Simulation summary

We ran PET-OMat-S (machine-learned potential) on Cu3Ag3Sn2Bi2 (Pm, no. 6) and found that its conventional cell volume is 205.9 Å³ and its number of formula units Z is 1.
We ran r2SCAN+D4 on Rb5H3Cl2 (C2/m, no. 12) and found that its unit-cell volume is 606.2 Å³, its number of atoms in the cell is 20 and its volume per atom is 30.31 Å³.
When Ga3Al2Sb5 (R3m, no. 160) is calculated with DFT (PBE), the cell volume V (hexagonal axes) is 903.1 Å³ and the number of formula units Z is 3.
When CsCl-type LuAu is calculated with DFT (r2SCAN), the volume of the unit cell (Z = 1) is 43.07 Å³.
When Cu5Al (F-43m, no. 216) is calculated with r2SCAN+SOC, the volume of the conventional unit cell (Z = 4) is 299.4 Å³.
We ran DFT (PBEsol) on L12 FeNi3 and found that its conventional cell volume is 42.43 Å³, its number of atoms in the cell is 4 and its volume per atom is 10.61 Å³.
We ran DFT (r2SCAN) on AgGaSi3H2Cl3 (C2/m, no. 12) and found that its cell volume is 820.4 Å³ and its number of atoms in the cell is 40.
When Ga3PSb2 (P3m1) is calculated with DFT (PBE), the conventional cell volume (6 atoms) is 161.4 Å³ and the volume per atom is 26.90 Å³.
We ran DFT (r2SCAN) on tetragonal SiS2 (I-42d, no. 122) and found that its unit cell volume (12 atoms) is 267.2 Å³.
We ran r2SCAN+D3(BJ)+SOC on Ta3VS10 (Pm, no. 6) and found that its conventional cell volume (14 atoms) is 376.2 Å³.
We ran PBE+D3 on InGaAs2 (Cm, no. 8) and found that its volume of the unit cell is 415.9 Å³ and its number of formula units Z is 4.
When TiCoRh2 (P4/mmm, no. 123) is calculated with DFT (r2SCAN), the conventional cell volume (Z = 1) is 54.12 Å³.
We ran DFT (PBEsol) on NaLiNb2O6 (R3, no. 146) and found that its conventional cell volume (hexagonal axes) is 340.2 Å³ and its number of atoms in the cell is 30.
When MgZn7S4Se4 (P3m1) is calculated with PET-OMat-S (machine-learned potential), the volume of the unit cell is 356.4 Å³, the number of formula units Z is 1 and the volume per atom is 22.28 Å³.
When LiIrIn2 (Fm-3m, no. 225) is calculated with PET-OMAD-S (machine-learned potential), the conventional cell volume is 267.9 Å³ and the number of formula units Z is 4.
We ran hybrid DFT (HSE06) on CaSnSe2 (R-3m, no. 166) and found that its cell volume (hexagonal axes, Z = 3) is 325.9 Å³ and its volume per atom is 27.16 Å³.